We ran DFT-LDA on monoclinic BiSbS$_{3}$ in C2/m and found that its unit cell volume is 456.6 Å³ and its number of formula units Z is 4. When monoclinic AlBNAs in Cm is calculated with optB88-vdW, the unit cell volume is 225.2 Å³ and the number of atoms in the cell is 16.